{"formula": "C10H10Br4Cl2CuN2", "sg": "C2/c", "xc": "r2SCAN+rVV10", "magnitude of CQ(Cu) [MHz]": 81.2, "position of the highest-frequency peak in the copper NQR spectrum [MHz]": 40.6, "electric field gradient (EFG) Vzz at chlorine nuclei [×10²¹ V/m²]": 35.9, "Cl quadrupolar asymmetry parameter ηQ": 0.24, "magnitude of CQ(Cl) [MHz]": 70.9, "position of the highest-frequency peak in the chlorine NQR spectrum [MHz]": 35.8}